DFT results

We ran HSE06+SOC on holes in magnesium indium telluride (space group I-4) and found that its Seebeck coefficient (1e+18 cm⁻³ doping, 600 K) is 590 μV K⁻¹, its Seebeck coefficient (1e+19 cm⁻³ doping, 600 K) is 393 μV K⁻¹, its Seebeck coefficient (1e+20 cm⁻³ doping, 600 K) is 207 μV K⁻¹ and its Seebeck coefficient (1e+21 cm⁻³ doping, 600 K) is 72 μV K⁻¹.
When the (010) surface of BiTe2Br4 (space group P-1) (ending in Te over Br, from the bulk band edges) is calculated with HSE06 hybrid DFT, the surface electron affinity (EA) is 5.2 eV.
We ran r2SCAN+rVV10 on Ge2Te3 (space group P-31m) and found that its shear modulus is 13.2 GPa, its modulus of elasticity is 34.8 GPa, its Poisson's ratio ν is 0.32, its crystallographic density D_x is 5.95 g/cm3, its modulus of hydrostatic compression is 29.2 GPa and its universal anisotropic index is 2.8.
We ran r2SCAN meta-GGA on Zn3CaO4 (space group Cm) (absolute temperature 300 K) and found that its phonon frequency below which 50% of the heat is carried is 75 cm⁻¹ and its phonon frequency below which 90% of the heat is carried is 160 cm⁻¹.
We ran r2SCAN meta-GGA on Pd2YB (space group P6222) and found that its interband part of Im ε(ω) at a photon energy of 0.5 eV is 38, its interband part of Im ε(ω) at a photon energy of 0.75 eV is 43, its interband part of Im ε(ω) at a photon energy of 1 eV is 40, its interband part of Im ε(ω) at a photon energy of 1.25 eV is 33, its interband part of Im ε(ω) at a photon energy of 1.5 eV is 23 and its interband part of Im ε(ω) at a photon energy of 2 eV is 18.
We ran DD-r2SCANH on Be2SrPAs (space group I4mm) and found that its computed largest eigenvalue gap in the neighborhood of the Fermi level is 1.311 eV and its computed E_gap (HOMO-LUMO) is 1.311 eV.
We ran HSE06 hybrid DFT on Rb3Ce2SnS6 (space group C2/m) and found that its computed smallest direct gap is 0.40 eV.
We ran r2SCAN meta-GGA on Cu2Ni3Si2 (space group R-3m) and found that its interband part of Im ε(ω) at a photon energy of 3 eV is 9.1 and its interband part of Im ε(ω) at a photon energy of 5 eV is 8.7.
We ran r2SCAN shifted to the HSE06 gap on AlScZn3O6 (space group R3m) and found that its long-wavelength refractive index is 1.87, its ε_∞ is 3.49, its refractive index n (λ = 589 nm) is 1.90, its birefringence in the long-wavelength limit is 0.024, its birefringence at a wavelength of 589 nm is 0.026 and its reciprocal dispersive power is 34.
When InIrRuZr (space group I-4m2) is calculated with PBEsol+DMFT, the computed band-gap energy is 0.0 eV.
When MoW4Nb2Ta (space group R-3m) is calculated with HSE06 hybrid DFT, the elastic stiffness constant C33 is 412.7 GPa, the elastic stiffness constant C44 is 121.4 GPa, the ν (Hill average) is 0.343, the polycrystalline longitudinal sound velocity is 5.095 km s⁻¹, the shear sound speed (polycrystalline) is 2.491 km s⁻¹ and the Debye temperature derived from elastic moduli is 327.9 K.
We ran revPBE+D3 on full-Heusler MnCo2Ge and found that its atomic volume is 11 Å³ per atom.
We ran r2SCAN shifted to the HSE06 gap on PaCrO5 (space group C2) and found that its real part of the refractive index for E ∥ b at 589 nm is 2.65, its n (E ∥ c, λ = 589 nm) is 2.74 and its refractive index along a* (λ = 589 nm) is 3.41.
When SnZnF4 (space group P-1) is calculated with r2SCAN+SOC, the spin-orbit-induced spin splitting in the valence band is 0.00 meV, the valence-band spin-splitting coefficient α is 0.00 eV Å, the conduction-band spin splitting is 0.00 meV and the conduction band spin splitting parameter α_c is 0.00 eV Å.
We ran r2SCAN meta-GGA on potassium pyrosulphate (space group C2/c) and found that its specific isochoric heat capacity c_v at T = 298 K is 0.734 J g⁻¹ K⁻¹.
When VHfCrO6 (space group P42nm) is calculated with r2SCAN+U (remark: has imaginary modes; without LO-TO splitting), the top zone-centre optical mode is 804 cm⁻¹.
We ran r2SCAN with HSE06 band edges on a F-site vacancy (VF) in ThRb2F6 (space group P-62m) (at (x, y, z) = (0.67, 0, 0.5), Wyckoff 3g) (remark: further charges may be stable) and found that its charge-state transition level (+/0) referenced to the VBM is 7.13 eV, its charge-state transition level (+/0) under the CBM is 1.59 eV, its charge-state transition level (0/−) referenced to the VBM is 8.47 eV and its charge-state transition level (0/−) under the CBM is 0.26 eV.
When the 119Sn Mössbauer spectrum of Sn2VZr8 (space group Immm) is calculated with r2SCAN meta-GGA, the isomeric shift of Sn referred to CaSnO3 or SnO2 is 1.54 mm/s, the Mössbauer quadrupole splitting of tin is -0.42 mm/s, the principal EFG component V_zz at the Sn site is 4.77 ×10²¹ V/m² and the asymmetry parameter η of the Sn EFG tensor is 0.59.
When Ga5Zn2Hf (space group C2/m) is calculated with r2SCAN meta-GGA, the incompressibility is 81 GPa.
When a cadmium(0001)/carbon(111) (diamond type) stack is calculated with r2SCAN+rVV10 (remark: this method failed its lab check), the ideal work of separation is 0.54 J/m2, the adhesion work (no more than twice the surface energy of the metal) is 0.54 J/m2 and the equilibrium contact angle is 81 °.
We ran Stillinger-Weber (force field) on HgZnTe2 (space group P3m1) (biaxially strained by +1.5% in the (11-20) plane) and found that its total energy per atom referenced to zero strain is 3.134 meV per atom and its average in-plane stress (tensile positive) is 1.073 GPa.
We ran r2SCAN+rVV10 on Cs4VS4 (space group P42/nmc) and found that its effective density of states for holes at T = 300 K is 9.9e+19 cm⁻³, its splitting between the top valence band and the next same-spin band is 0.00 eV and its energy spacing ΔE between the α- and β-spin valence-band tops is 1.56 eV.
When In2Ti2O7 (space group Fd-3m) is calculated with r2SCANh, the magnetization M is 0.0 μ_B/atom.
When NpCaK2Te4 (space group P2/m) is calculated with r2SCAN+rVV10, the maximum integrated spin magnetization within an atomic sphere is 3.30 μ_B.